Computed values

Compound  Space group  Case  Theory  Remark  Result
Cu$_4$PtRh  P4/mmm  (110) facet, film 5.7 angstroms in thickness  DFT-PBEsol  -  density of states within about 0.2 eV of the Fermi energy 0.970 states/eV per atom
Ni$_2$TaSi$_2$  I4/mmm  -  SCAN  -  density of states within about 0.2 eV of the Fermi energy 0.460 states/eV per atom
kotulskite (palladium monotelluride)  P6$_3$/mmc  uniaxially strained by -2.25% along [0001], zero transverse strain  DFT-PBEsol  -  density of states within about 0.2 eV of the Fermi energy 0.501 states/eV per atom; mean Fermi speed 5.987 10⁵ m/s; total energy per atom referenced to zero strain 6.075 meV/atom; axial stress under uniaxial loading (tensile positive) -4.293 GPa
Al$_4$Cu$_3$  R3m  (11$\bar{2}$0) facet, film 5.5 angstroms in thickness  DFT-r2SCAN  doubtful: the cells may differ in a second way, such as a distortion that only some of them made, so their differences needn't come from the stated change  density of states within about 0.2 eV of the Fermi energy 0.410 states/eV per atom
PdZr$_2$Ge  P4/mmm  -  N12  -  density of states within about 0.2 eV of the Fermi energy 0.877 states/eV per atom; mean Fermi speed 3.502 10⁵ m/s
NiPdTe$_4$  P2/m  -  DFT (LDA)  -  density of states within about 0.2 eV of the Fermi energy 0.455 states/eV per atom
Zn$_2$BaAsSb  P4/nmm  (100) facet, film 7.3 angstroms in thickness  mBEEF  -  density of states within about 0.2 eV of the Fermi energy 0.381 states/eV per atom
Sn3Se4  C2/m  at 4.5 GPa  DFT-PBEsol  -  density of states within about 0.2 eV of the Fermi energy 0.339 states/eV per atom
YAuIn  P-62m  on the lattice of YPdIn  DFT-r2SCAN  doubtful  density of states within about 0.2 eV of the Fermi energy 0.295 states/eV per atom
Zn$_2$Ni$_2$MoTi  P$\bar{3}$m1  -  HSEsol+SOC  -  density of states within about 0.2 eV of the Fermi energy 0.196 states/eV per atom
PtRu$_2$Ti$_3$  P4/mmm  in the Sc$_3$Ru$_2$Pt lattice  DFT-r2SCAN  -  density of states within about 0.2 eV of the Fermi energy 0.965 states/eV per atom
Mg2TiVIr2Zn2  P-4m2  -  DFT-r2SCAN  -  density of states within about 0.2 eV of the Fermi energy 0.662 states/eV per atom; G$_H$ 49.97 GPa; E$_{VRH}$ 135.4 GPa; elastic tensor component C$_{11}$ 231.7 GPa; elastic tensor component C$_{12}$ 98.99 GPa; elastic tensor component C$_{13}$ 135.4 GPa
MgHf2C  R3m  -  DFT (LDA)  -  density of states within about 0.2 eV of the Fermi energy 0.623 states/eV per atom; mean Fermi speed 3.183 10⁵ m/s
Pd$_2$ScCd$_2$  C2/m  -  HSE12  -  density of states within about 0.2 eV of the Fermi energy 0.321 states/eV per atom
titanium diselenide  R$\bar{3}$m  -  r²SCAN+D3(BJ)  -  density of states within about 0.2 eV of the Fermi energy 0.229 states/eV per atom; mean Fermi speed 3.279 10⁵ m/s
Pt$_4$VMnMo$_2$  Cmmm  -  DFT-r2SCAN  doubtful  density of states within about 0.2 eV of the Fermi energy 0.624 states/eV per atom; spin polarization near E$_F$ -4.38 %; largest single-site spin moment (m$_{max}$) 3.683 Bohr magnetons
Ni$_2$Al$_3$  Immm  (100)-plane biaxial strain: +2%, cell clamped out of plane  BEEF-vdW  -  density of states within about 0.2 eV of the Fermi energy 0.453 states/eV per atom; total energy per atom referenced to zero strain 9.596 meV/atom; half-trace of the in-plane stress tensor (compression negative) 5.457 GPa
Cu$_3$Rh$_2$  I4/mmm  under 16 GPa  DFT-HSE06  -  density of states within about 0.2 eV of the Fermi energy 0.493 states/eV per atom; spin polarization near E$_F$ -44.19 %; largest single-site spin moment (m$_{max}$) 0.965 Bohr magnetons
In$_2$AuNi$_5$  I4/mmm  in the CoNi$_5$In$_2$ lattice  PBEsol+SOC  -  density of states within about 0.2 eV of the Fermi energy 0.888 states/eV per atom; largest single-site spin moment (m$_{max}$) 0.126 Bohr magnetons; largest orbital moment magnitude on any atom 0.010 Bohr magnetons
AlB2-type hafnium diboride  -  +1% strain applied along the [1$\bar{1}$00] axis  DFT-HSE06  -  density of states within about 0.2 eV of the Fermi energy 0.089 states/eV per atom; total energy per atom referenced to zero strain 1.799 meV/atom; axial stress under uniaxial loading (tensile positive) 5.914 GPa
AlTa$_3$  P4/mmm  in the V$_3$Al lattice  DFT-PBEsol  -  density of states within about 0.2 eV of the Fermi energy 0.465 states/eV per atom; mean Fermi speed 5.509 10⁵ m/s; G$_H$ 136.7 GPa; E$_{VRH}$ 370.0 GPa; elastic tensor component C$_{11}$ 574.4 GPa; elastic tensor component C$_{12}$ 373.3 GPa
gold  Fm$\bar{3}$m  (10$\bar{1}$1) facet, film 12.1 angstroms in thickness  DFT-PBEsol  -  density of states within about 0.2 eV of the Fermi energy 0.300 states/eV per atom
In$_2$AuAg  Amm2  in the AgZnIn$_2$ lattice  WC  -  density of states within about 0.2 eV of the Fermi energy 0.348 states/eV per atom
AlPt$_5$  P4/mmm  -  DFT (LDA)  -  density of states within about 0.2 eV of the Fermi energy 1.144 states/eV per atom
Ge$_3$Si$_4$C$_3$  Cm  under 16 GPa  DFT-PBEsol  doubtful: the k-mesh, or the interpolation on it, may be too coarse  density of states within about 0.2 eV of the Fermi energy 0.120 states/eV per atom
AlGa$_2$NiIr$_2$Ti$_3$  Amm2  -  DFT-HSE06  -  density of states within about 0.2 eV of the Fermi energy 0.098 states/eV per atom
Sc4O5  I4/m  -  BEEF-vdW  -  density of states within about 0.2 eV of the Fermi energy 0.332 states/eV per atom
Cs$_2$PF$_6$  Fm$\bar{3}$m  -  mBEEF  doubtful: the average over energy may be far from the value at the Fermi level itself, and can even change the other way  density of states within about 0.2 eV of the Fermi energy 0.469 states/eV per atom
Pb$_7$Lu$_3$  Cmmm  -  DFT-r2SCAN  -  density of states within about 0.2 eV of the Fermi energy 0.442 states/eV per atom; G$_H$ 18.65 GPa; E$_{VRH}$ 50.39 GPa; VRH Poisson's ratio 0.351; longitudinal sound speed in the polycrystalline material 2.617 km s⁻¹; polycrystalline transverse sound velocity 1.254 km s⁻¹
MoHf$_2$  Cmcm  -  HSE12  -  density of states within about 0.2 eV of the Fermi energy 0.679 states/eV per atom
PtFeMnTi  F$\bar{4}$3m  (110) facet, film 6.4 angstroms in thickness  DFT-PBEsol  doubtful  density of states within about 0.2 eV of the Fermi energy 0.989 states/eV per atom; spin polarization near E$_F$ -10.01 %; largest single-site spin moment (m$_{max}$) 3.687 Bohr magnetons
ordered Hf$_{0.5}$Ti$_{0.5}$Al  P4/mmm  shear strain of +4.5% between the [001] and [110] directions  DFT-r2SCAN  -  density of states within about 0.2 eV of the Fermi energy 0.722 states/eV per atom; mean Fermi speed 4.527 10⁵ m/s; total energy per atom referenced to zero strain 12.80 meV/atom; shear stress σ$_s$ 5.226 GPa